First-principles data

Task: estimate the r2SCAN meta-GGA result for Pt₂SiGe₃ (P3m1, no. 156) (lattice fixed to that of Sn₂SiGe₃) (remark: doubtful: a control may not isolate what it is meant to, or may not be quite as described).
Answer: lowest optical-branch frequency at the BZ center (negative for an imaginary mode) 27.09 1/cm

Task: estimate the PET-OMat-S (machine-learned potential) result for ZnPt₂Ba₂ (Immm, no. 71).
Answer: lowest optical-branch frequency at the BZ center (negative for an imaginary mode) 64.62 1/cm

Q: What does MACE-MPA-0 (machine-learned potential) give for Ag2HgSnS4 (I-42m) (+1% uniaxial strain along [001], other dimensions held)?
A: The lowest optical-branch frequency at the BZ center (negative for an imaginary mode) is 32.12 1/cm.

Q: What does MACE-MPA-0 (machine-learned potential) give for Au₂Ni₅Sb (I4/mmm, no. 139)?
A: The lowest optical-branch frequency at the BZ center (negative for an imaginary mode) is 69.14 1/cm.

Q: What does GFN1-xTB (tight binding) give for Ga₄N₃P (P3m1, no. 156)?
A: The lowest optical-branch frequency at the BZ center (negative for an imaginary mode) is 55.38 1/cm.

Task: estimate the PET-MAD-S 1.6 (machine-learned potential) result for NaSnGaF6 (P312).
Answer: lowest optical-branch frequency at the BZ center (negative for an imaginary mode) -31.63 1/cm

Q: What does CHGNet 0.3.0 (machine-learned potential) give for Al₂Co₃Ge₂ (Immm, no. 71) (biaxially strained by +1% in the (100) plane)?
A: The lowest optical-branch frequency at the BZ center (negative for an imaginary mode) is 53.42 1/cm.

Task: estimate the rVV10 result for W₄S₃Se₅ (P3m1, no. 156) (biaxially strained by +1.2% in the (0001) plane).
Answer: lowest optical-branch frequency at the BZ center (negative for an imaginary mode) 14.78 1/cm

Q: What does r2SCAN meta-GGA give for VYOSe₂ (C2/m, no. 12) (under an applied pressure of 2.5 GPa)?
A: The lowest optical-branch frequency at the BZ center (negative for an imaginary mode) is 81.33 1/cm.

Q: What does DFT (PBEsol) give for NbW₄Ta (Cmm2, no. 35)?
A: The lowest optical-branch frequency at the BZ center (negative for an imaginary mode) is 60.39 1/cm, the λ is 0.264 and the mean free path of electrons at 300 K is 15.09 nm.

Task: estimate the rVV10 result for GeBiTe₃ (R3̄, no. 148) (uniaxially strained by +3% along [11̄00]).
Answer: lowest optical-branch frequency at the BZ center (negative for an imaginary mode) 28.45 1/cm

Task: estimate the SevenNet-0 (machine-learned potential) result for GaZr₂Sb₃ (P4̄m2, no. 115) (sheared by +1.2% between the [100] and [001] axes).
Answer: lowest optical-branch frequency at the BZ center (negative for an imaginary mode) 41.74 1/cm